Computed values

PBEsol+DMFT predicts that B2 RuGa in Pm-3m has an electronic heat capacity coefficient γ of 5.336 mJ/(mol K²).

r2SCAN predicts that Ba2In6Ga3 intermetallic in P-62m has an energy above hull of 64 meV/atom, a cohesive energy of 2.86 eV/atom, a states at Fermi level of 0.41 per eV per atom, an unenhanced Sommerfeld coefficient of 10.6 mJ/(mol K²) and a density of 6.38 g/cm³.